First-principles data

compound, space group, case, theory, remark, result
CsLiHgS2, Cmme, substitutional nitrogen on the sulfur site (N_S), r²SCAN+rVV10 with HSE06 band edges, -, number of unpaired electrons in the +2 charge state 1; number of unpaired electrons in the +1 charge state 0.00; number of unpaired electrons in the 0 charge state 1; number of unpaired electrons in the -1 charge state 0.00
8H-ZnS, P63mc, "substitutional phosphorus on the sulfur site (P_S), 2b position, fractional coordinates 1/3, 2/3, 0.22", r²SCAN with HSE06 band edges, -, number of unpaired electrons in the +1 charge state 0.00; number of unpaired electrons in the 0 charge state 1; number of unpaired electrons in the -1 charge state 0.00
C19H20O, Cmc21, vacant oxygen site (Va_O), r²SCAN+rVV10 with HSE06 band edges, -, number of unpaired electrons in the +1 charge state 1; number of unpaired electrons in the 0 charge state 0.00; number of unpaired electrons in the -1 charge state 1
MgAl2TiO6, R3, aluminum antisite on the titanium site (Al_Ti), r²SCAN with HSE06 band edges, -, number of unpaired electrons in the +2 charge state 1; number of unpaired electrons in the +1 charge state 0.00; number of unpaired electrons in the 0 charge state 1; number of unpaired electrons in the -1 charge state 0.00
K2TiO3, Cmcm, substitutional chromium on the titanium site (Cr_Ti), r²SCAN with HSE06 band edges, -, number of unpaired electrons in the +2 charge state 0.00; number of unpaired electrons in the +1 charge state 1; number of unpaired electrons in the 0 charge state 2; number of unpaired electrons in the -1 charge state 3
Cu2Ga2SeS3, C2, Cu on Ga's site, r²SCAN with HSE06 band edges, further charges may be stable, number of unpaired electrons in the -1 charge state 1; number of unpaired electrons in the -2 charge state 0.00
CdCON2H4Cl2, P-1, "N vacancy, site 2i at 0.23 0.84 0.42", r²SCAN+rVV10 with HSE06 band edges, further charges may be stable, number of unpaired electrons in the +1 charge state 0.00; number of unpaired electrons in the 0 charge state 1
In2SnO5, Cmcm, indium self-interstitial (In_i), r²SCAN with HSE06 band edges, further charges may be stable, number of unpaired electrons in the +3 charge state 0.00; number of unpaired electrons in the +2 charge state 1
C6H12O2, P-1, "vacant hydrogen site (Va_H), 2i Wyckoff site with reduced coordinates (0.13, 0.22, 0.2)", r²SCAN+rVV10 with HSE06 band edges, -, number of unpaired electrons in the +1 charge state 0.00; number of unpaired electrons in the 0 charge state 1; number of unpaired electrons in the -1 charge state 0.00
CdS, P63mc, "sulfur antisite on the cadmium site (S_Cd), 2b position, fractional coordinates 1/3, 2/3, 0.25", r²SCAN+rVV10 with HSE06 band edges, -, number of unpaired electrons in the +2 charge state 0.00; number of unpaired electrons in the +1 charge state 1; number of unpaired electrons in the 0 charge state 0.00; number of unpaired electrons in the -1 charge state 1; number of unpaired electrons in the -2 charge state 0.00
ZnIn2Se2S2, P1, "Sn on In's site, site 1a at 0.5 0.49 0.0", r²SCAN+rVV10 with HSE06 band edges, further charges may be stable, number of unpaired electrons in the +1 charge state 0.00; number of unpaired electrons in the 0 charge state 1
hafnon (HfSiO4), -, substitutional boron on the oxygen site (B_O), r²SCAN with HSE06 band edges, further charges may be stable, number of unpaired electrons in the +3 charge state 0.00; number of unpaired electrons in the +1 charge state 0.00; number of unpaired electrons in the 0 charge state 1; number of unpaired electrons in the -1 charge state 2; number of unpaired electrons in the -2 charge state 1; number of unpaired electrons in the -3 charge state 0.00
KSnPS4, P21/c, substitutional antimony on the tin site (Sb_Sn), r²SCAN with HSE06 band edges, -, number of unpaired electrons in the +1 charge state 0.00; number of unpaired electrons in the 0 charge state 1; number of unpaired electrons in the -1 charge state 0.00
wolframite-type MgWO4, P2/c, substitutional aluminum on the magnesium site (Al_Mg), r²SCAN with HSE06 band edges, further charges may be stable, number of unpaired electrons in the +1 charge state 0.00; number of unpaired electrons in the 0 charge state 1
kyawthuite (BiSbO4), C2/c, substitutional tin on the bismuth site (Sn_Bi), r²SCAN with HSE06 band edges, -, number of unpaired electrons in the +1 charge state 0.00; number of unpaired electrons in the 0 charge state 1; number of unpaired electrons in the -1 charge state 0.00
PdGeSeS2, C2/m, substitutional antimony on the germanium site (Sb_Ge), r²SCAN+rVV10 with HSE06 band edges, -, number of unpaired electrons in the +1 charge state 0.00; number of unpaired electrons in the 0 charge state 1; number of unpaired electrons in the -1 charge state 0.00
ordered Ge0.25Si0.75O2, P3221, silicon self-interstitial (Si_i), r²SCAN with HSE06 band edges, further charges may be stable, number of unpaired electrons in the +3 charge state 1; number of unpaired electrons in the +2 charge state 0.00; number of unpaired electrons in the +1 charge state 1; number of unpaired electrons in the 0 charge state 0.00
Mg4ZnO5, C2/m, "N on O's site, site 4i at 0.4 0 0.1", r²SCAN with HSE06 band edges, -, number of unpaired electrons in the +1 charge state 2; number of unpaired electrons in the 0 charge state 1; number of unpaired electrons in the -1 charge state 0.00
Cu2InAlTe4, I-42m, copper antisite on the indium site (Cu_In), r²SCAN+rVV10 with HSE06 band edges, further charges may be stable, number of unpaired electrons in the 0 charge state 2; number of unpaired electrons in the -2 charge state 0.00
BaGeO3, P212121, interstitial O, r²SCAN with HSE06 band edges, -, number of unpaired electrons in the +2 charge state 0.00; number of unpaired electrons in the +1 charge state 1; number of unpaired electrons in the 0 charge state 0.00; number of unpaired electrons in the -1 charge state 1; number of unpaired electrons in the -2 charge state 0.00
2H-GaSb, -, gallium antisite on the antimony site (Ga_Sb), r²SCAN+rVV10 with HSE06 band edges, further charges may be stable, number of unpaired electrons in the -1 charge state 1; number of unpaired electrons in the -2 charge state 0.00
K2GeF6, P-3m1, vacant fluorine site (Va_F), r²SCAN with HSE06 band edges, -, number of unpaired electrons in the +1 charge state 0.00; number of unpaired electrons in the 0 charge state 1; number of unpaired electrons in the -1 charge state 0.00
RuAsTe, P21/c, substitutional nitrogen on the tellurium site (N_Te), r²SCAN with HSE06 band edges, -, number of unpaired electrons in the +3 charge state 0.00; number of unpaired electrons in the +2 charge state 1; number of unpaired electrons in the +1 charge state 0.00; number of unpaired electrons in the -1 charge state 0.00
Sr2RhSbO6, P21/c, Rh on Sr's site, r²SCAN with HSE06 band edges, -, number of unpaired electrons in the +1 charge state 0.00; number of unpaired electrons in the 0 charge state 1